Computed values

Calculations on Na$_4$P$_2$S$_6$ (C2/m) with a calculation of effective masses (r²SCAN on HSE06's structure, without spin-orbit coupling) yield a distance from the electrons' edge to the other spin's of 0.00 eV, an electrons' distance to the next band at their edge of 0.79 eV, a holes' least distance to the next band, among the states near their edge of 0.20 eV, a hole mass in the lightest direction of 0.78 mₑ, a hole mass in the heaviest direction of 7.97 mₑ and a distance from the holes' edge to the other spin's of 0.00 eV.